- Pd3Pt3Sn2Si (P-62m): DFT-r2SCAN net magnetic moment 0.00 μB per formula unit
- Cu3Mg2SbO6 (R-3c, No. 167): DFT-HSE06 net magnetic moment 0.00 μB per formula unit
- Cu2AgAu7AlO2 (R3m, No. 160): r²SCAN+rVV10 net magnetic moment 0.00 μB per formula unit
- Zn2(PO4)(OH) (zinc hydroxyphosphate) (P-1, No. 2): r²SCAN+D4 net magnetic moment 0.00 μB per formula unit
- EuIrC2 (Amm2, No. 38): DFT-r2SCAN (remark: the magnetic order is undecided) net magnetic moment 0.00 μB per formula unit
- RuFeP2 (P21/m, No. 11): DFT-r2SCAN net magnetic moment 0.43 μB per formula unit
- FeSbTe (P21/c, No. 14): r²SCAN+rVV10 net magnetic moment 0.00 μB per formula unit
- NbTe4 (niobium tetratelluride) (P4/ncc, No. 130): r²SCAN+rVV10 net magnetic moment 0.00 μB per formula unit
- La5Sb3Br (P63/mcm, No. 193): DFT-PBE net magnetic moment 0.00 μB per formula unit
- NaCrSe2 (R-3m, No. 166): DFT-HSE06 net magnetic moment 3.0 μB per formula unit
- Zr2Mn3Ge4 (Fmmm, No. 69): DFT (LDA) (remark: another spin order may be lower) net magnetic moment 4.75 μB per formula unit
- quaternary Heusler MnCoNiSn (F-43m, No. 216): DFT-HSE06 net magnetic moment 6.06 μB per formula unit
- CoNi2O4 spinel (Fd-3m, No. 227): DFT-r2SCAN net magnetic moment 0.01 μB per formula unit
- WO3 (R3c): DFT-r2SCAN net magnetic moment 0.00 μB per formula unit
- antiperovskite Mn3ZnN: DFT (LDA) (remark: other calculations of this phase find no net moment) net magnetic moment 3.09 μB per formula unit
- Lu4Si9O3N14 (Cm, No. 8): DFT-r2SCAN net magnetic moment 0.00 μB per formula unit
- Ba4Te3Br (I4/mmm, No. 139): r²SCAN+rVV10 net magnetic moment 0.00 μB per formula unit
- Sr2CuCoN2 (P42/mnm, No. 136): DFT-r2SCAN net magnetic moment 0.00 μB per formula unit
- V6Cu6B (Fd-3m, No. 227): DFT-PBE net magnetic moment 0.01 μB per formula unit
- scheelite-type sodium perrhenate: r²SCAN+rVV10 net magnetic moment 0.00 μB per formula unit
- Ba2AsCl (I41/amd, No. 141): r²SCAN+rVV10 net magnetic moment 0.00 μB per formula unit
- Ra2Ce2O5 (Pbam, No. 55): r²SCAN+U net magnetic moment 0.00 μB per formula unit
- Ti2Ta2C3Cl2 (P-3m1): DFT (LDA) net magnetic moment 0.00 μB per formula unit
- Ru4TeSe7 (P21, No. 4): r²SCAN+rVV10 net magnetic moment 0.00 μB per formula unit
- rhombohedral LaAlO3 (R-3c): DFT-r2SCAN net magnetic moment 0.00 μB per formula unit
- Fe3Co4Ni2Si3 (P-3m1, No. 164): DFT-PBEsol (remark: another spin order may be lower) net magnetic moment 13.45 μB per formula unit
- BiCdO2I (I4mm): rev-vdW-DF2 net magnetic moment 0.00 μB per formula unit
- RhSn3 (Cmce, No. 64): DFT-r2SCAN net magnetic moment 0.00 μB per formula unit
- Mg5GeS6 (P-3m1): HSE06+D3 net magnetic moment 0.00 μB per formula unit
- FeC2N2S2 (C2/m): rev-vdW-DF2 (remark: other calculations of this phase find no net moment) net magnetic moment 4.00 μB per formula unit
- NaNiF3 (Pm-3m): r²SCAN+U net magnetic moment 0.00 μB per formula unit
- Fe4SnC2Se (P-6m2, No. 187): LAK (remark: another spin order may be lower) net magnetic moment 7.98 μB per formula unit